Calculated properties

crystal	symmetry	system	method	result
monoclinic W3MoSSe7	#6	substitutional As impurity at the Se site (As_{Se}) (site 6 of 7), 1/14 substitution	r²SCAN+rVV10	energy of substitution 1.55 eV
rhombohedral Ba2MgB6O12	#148	Mg-site vacancy (V_{Mg})	r²SCAN with HSE06 band edges	(+2/+1) thermodynamic transition level above the valence band edge 0.62 eV; (+2/+1) thermodynamic transition level below the conduction band edge 6.57 eV; (-1/-2) thermodynamic transition level above the valence band edge 2.36 eV; (-1/-2) thermodynamic transition level below the conduction band edge 4.84 eV
orthorhombic NaCu2O2	#62	-	r²SCAN	distance to the convex hull 0.0 meV/atom; atomization energy per atom 3.91 eV per atom; calculated density 5.11 g/cm^3
monoclinic C6H5O3PSn (tin(II) phenylphosphonate)	#9	mobile electrons	HSE06 with spin–orbit coupling	600 K Seebeck coefficient when doped to 1e+18 carriers per cubic centimeter -744 uV/K; 600 K Seebeck coefficient when doped to 1e+19 carriers per cubic centimeter -545 uV/K; 600 K Seebeck coefficient when doped to 1e+20 carriers per cubic centimeter -347 uV/K; 600 K Seebeck coefficient when doped to 1e+21 carriers per cubic centimeter -150 uV/K